formula, space group, system, functional, remark, metastable trap level Et − Ev (0/−) [eV]
ordered Hf0.5Zr0.5O2, "Pc, #7", "Ti–Sr defect pair (Ti(Hf)–Sr(Hf)), alloy in an ordered configuration", DFT-r2SCAN, the host may rearrange around Sr_Hf–Ti_Hf(0), 0.74